First-principles data

Ti-Ni-Al compound TiNiAl (Amm2, No. 38), +2% uniaxial deformation along [010] / DFT-LDA / longest center-to-vertex distance in the Ni coordination polyhedron: 2.847 angstrom / mean strain normal to the load axis: -0.427 %
Fe-Co-Ni compound Fe$_3$Co$_2$Ni (Cmmm, No. 65), under biaxial strain of +1% in the (001) plane / GGA-PBE / longest center-to-vertex distance in the Ni coordination polyhedron: 2.969 angstrom / out-of-plane strain normal to (001): -1.738 %
NiB (Cmcm), at 3 GPa / GGA-PBEsol / longest center-to-vertex distance in the Ni coordination polyhedron: 2.142 angstrom / volumetric strain: -1.033 %